Simulation summary

## AgCd (space group Pm-3m)
r2SCAN meta-GGA results
cell volume: 37.56 Å³
number of atoms in the cell: 2

## In8AlGaP4Sb6 (space group C2)
DFT (PBEsol) results
remark: doubtful: it relaxed to a cell whose proportions differ from the given one's by over 8%
unit cell volume (40 atoms): 1182 Å³